Simulation summary

Within revTPSS, Al$_5$CuMo$_2$ [P$\bar{4}$m2, tetragonal] is found to have a net magnetic moment of 0.00 μB/formula unit.